DFT (r2SCAN) predicts that BaMgAl₂Sn in No. 44 has an EFG tensor eigenvalue V_zz for Ba of 5.35 ×10²¹ V/m², a Ba-site field-gradient asymmetry parameter of 0.10, a Ba quadrupolar coupling constant C_Q (absolute value) of 30.5 MHz, a max. NQR freq. (Ba) of 15.3 MHz, an EFG tensor eigenvalue V_zz for Mg of -0.92 ×10²¹ V/m² and a Mg-site field-gradient asymmetry parameter of 0.55.

DFT (r2SCAN) predicts that Sc₅HfN₆ in No. 12 (ε_[100] = -1.5%, uniaxial) has a lattice parameter along the a axis of 5.438 angstrom, a b of 9.586 angstrom, a unit cell dimension c of 5.524 angstrom, a D_calc of 5.950 g/cc, an average nearest-neighbour interatomic distance of 2.223 angstrom and a minimum first-shell coordination distance d_min of Hf of 2.203 angstrom.

hybrid DFT (HSE06) predicts that a N–vacancy defect pair (N_{O}–Vac_{Ga}) in IGZO in No. 10 (ordered mixed crystal) (remark: the host may rearrange around N_O–v_Ga(+2); the host may rearrange around N_O–v_Ga(+1)) has a double donor level (+/2+) above E_v of 2.01 eV and a double donor level (+/2+) below E_c of 0.97 eV.

HSE06 with spin–orbit coupling predicts that hole carriers in niobium titanium phosphate in No. 161 (remark: The holes are so heavy that they may hop rather than move in bands, which the calculation assumes) has a maximum power factor divided by relaxation time at 300 K of 9.0 ×10¹⁰ W/(m K² s), a maximum power factor divided by relaxation time at 600 K of 11 ×10¹⁰ W/(m K² s) and a maximum power factor divided by relaxation time at 900 K of 12 ×10¹⁰ W/(m K² s).

DFT (r2SCAN) predicts that Cr on the Al site in Al₂HfO₅ glass (averaged over sites, E_F = E_VBM, chemical potentials from bcc Cr and fcc Al) (remark: the same calculation in HSE06 failed its lab check; a learned potential made the glass) has a formation energy in charge state +3 of 0.82 eV, a formation energy in charge state +2 of 0.93 eV, a formation energy in charge state +1 of 1.47 eV, a formation energy in charge state 0 of 3.10 eV and a formation energy in charge state -1 of 6.44 eV.

DFT (r2SCAN) gives Sr20TiO21 in P-3 a D_calc of 5.03 g/cc, a formation energy with respect to competing phases of 52 meV per atom and a cohesive energy of 5.31 eV per atom.

DFT (r2SCAN) gives triclinic K₂Mo₄O₁₃ a DOS effective mass m_d* of the conduction band of 12 mₑ, an effective density of states for electrons at T = 300 K of 9.8e+20 cm⁻³, a gap to the next-higher conduction band of 0.03 eV, a valence-band hole effective mass of 30 mₑ, an effective hole mass for density of states calculations of 16 mₑ and a N_V (300 K) of 1.7e+21 cm⁻³.

r²SCAN+rVV10 predicts that C₁₆H₁₆HgN₂O₈S₂ in No. 2 has a max. NQR freq. (N) of 0.124 MHz, an EFG tensor eigenvalue V_zz for S of -14.6 ×10²¹ V/m² and a S-site field-gradient asymmetry parameter of 0.93.

r²SCAN+rVV10 predicts that Cs₄TlSbCl₁₂ in No. 141 has a Pugh ratio (K/G) of 1.83, a longitudinal speed of sound of 2.56 km s⁻¹, a shear-wave speed c_s of 1.44 km s⁻¹, a Debye velocity of 1.60 km s⁻¹, a Debye temperature θ_D of 153 K and a κ_min of 0.31 W/mK.

DFT (r2SCAN) gives K₂MgCr₂O₈·2H₂O in No. 2 a modulus of elasticity in shear of 20.4 GPa, a modulus of elasticity of 52.7 GPa, a Poisson's coefficient ν of 0.29, a D_calc of 2.65 g/cc, a bulk modulus under hydrostatic loading of 39.8 GPa and a universal anisotropy of 1.4. As measured, it has a density of 2.59 g/cm³ (triclinic).

PET-OMat-S (machine-learned potential) gives Zr₂VIn₃ in No. 166 a cell volume per atom of 21.3 Å³/atom.

r²SCAN+rVV10 with HSE06 band edges gives O on the Sb site in CdAlSbTe in No. 160 a transition level (-/+) above E_v of 0.66 eV and a transition level (-/+) below E_c of 1.12 eV.

HSE12s predicts that Pb₂Si₂CGe₃ in No. 35 has a calculated band gap of 0.00 eV.

hybrid DFT (HSE06) predicts that a (010)-oriented surface of CsLiCdO₂ in No. 2 (slab thickness = 5.6 Å) has a calculated band gap of 2.62 eV.

r²SCAN with HSE06 band edges gives the F self-interstitial in orthorhombic yttrium fluoride in No. 62 (defect formation energy minimized over growth conditions) a formation energy in the +1 charge state with the Fermi level at the valence band maximum of 1.22 eV, a formation energy in the 0 charge state with the Fermi level at the valence band maximum of 2.61 eV and a formation energy in the -1 charge state with the Fermi level at the valence band maximum of 5.51 eV.

DFT (r2SCAN) predicts that Ba₃BeON₂ in No. 123 has a m* of holes parallel to the (001) plane of 0.78 mₑ and a hole effective mass along c of 3.4 mₑ.

r²SCAN with HSE06 band edges predicts that N on the O site in Bi₃Al₅O₁₂ in No. 230 (defect formation energy minimized over growth conditions) (remark: further charges may be stable) has a formation energy in the 0 charge state with the Fermi level at the valence band maximum of 3.71 eV and a formation energy in the -1 charge state with the Fermi level at the valence band maximum of 4.82 eV.

r²SCAN+D3(BJ) gives NbPtS₂Se₂ in No. 8 a ΔE_f of -0.71 eV per atom.

hybrid DFT (HSE06) predicts that Li4Ge3SiO10 in P1 has a calculated direct gap E_g^dir of 5.79 eV and a calculated E_g^SOC of 5.79 eV.

DFT (r2SCAN) predicts that La₂NiIr₃Ga₄ in No. 115 has an Ir 5d electron count per atom (filled states) of 8.1, a DOS-weighted average of E − E_F over occupied Ir 5d states of -2.73 eV, a Ga 4s electron count per atom (filled states) of 1.1, a DOS-weighted average of E − E_F over occupied Ga 4s states of -7.05 eV, a Ga 4p electron count per atom (filled states) of 2.1 and a DOS-weighted average of E − E_F over occupied Ga 4p states of -3.35 eV.

DFT (r2SCAN) gives YTiP in No. 62 a ⟨q_Bader⟩(Y) of 1.48 e, a ⟨q_Bader⟩(Ti) of 0.65 e and a ⟨q_Bader⟩(P) of -2.13 e.

DFT (r2SCAN) predicts that LiPd2Au5 in I4/mmm has an average interband ε₂ between 800 and 2500 nm of 23.

hybrid DFT (HSE06) gives a (100)-oriented surface of LiSrBS₃ in No. 62 (half a layer of Li termination above S, from the bulk band edges) a conduction band minimum below the vacuum level of 2.45 eV.

DFT (r2SCAN) predicts that MgIn₂(BO₃)₂ in No. 2 (for T = 600 K) has a median speed of the phonons responsible for heat conduction along the easiest heat-flow direction of 2.0 km s⁻¹ and a median lifetime of the phonons responsible for heat conduction along the easiest heat-flow direction of 2.5 ps.